At the r2SCAN+rVV10, from the Fermi surface level, CaNi4As2 in P42/mnm shows a mean plasma frequency of 3.14 eV.

At the r2SCAN+rVV10, from the Fermi surface level, ordered Ta0.5Nb0.5Se2S in Pm shows a mean plasma frequency of 4.82 eV.

According to r2SCAN, from the Fermi surface, Nb3Co2Rh4B6 in P1 has a mean plasma frequency of 1.65 eV.

According to r2SCAN, from the Fermi surface, BaCu3Te3 in P63/m has a mean plasma frequency of 2.13 eV.

According to PBE, from the Fermi surface, Ba4CdSn6 in P-6m2 has a mean plasma frequency of 1.67 eV.

At the r2SCAN, from the Fermi surface level, Li13Pb3 in R-3m shows a mean plasma frequency of 3.17 eV.